Simulation summary

Q: What does hybrid DFT (HSE06) give for the (110) In4Pd5Hf surface (#123) (4.7 Å film) (remark: doubtful: it includes the strain energy of another functional's geometry)?
A: The specific surface energy is 0.99 J/m2.

Task: estimate the DFT (r2SCAN) result for the (01-12) surface of CaMg3(CO3)4 (R32) (ending in half a plane of O over MgC, half a plane of O and O).
Answer: specific surface energy 0.79 J/m2

Q: What does DFT (r2SCAN) give for the (010) Ga2ZrGe surface (#63)?
A: The specific surface energy is 1.12 J/m2.

Task: estimate the DFT (r2SCAN) result for the (110) SnAuPd4 surface (#12) (14.2 Å film).
Answer: specific surface energy 1.50 J/m2

Task: estimate the r²SCAN+rVV10 result for the (011) TiP2O7 surface (#7).
Answer: specific surface energy 0.82 J/m2

Q: What does DFT (r2SCAN) give for the (11-1) CuGaAlO6P surface (#9)?
A: The specific surface energy is 0.80 J/m2.

Task: estimate the DFT (r2SCAN) result for the (110) CaGe3Se4 surface (#6).
Answer: specific surface energy 0.28 J/m2

Task: estimate the DFT (r2SCAN) result for the (01-12) HfZnN2 surface (#156).
Answer: specific surface energy 1.52 J/m2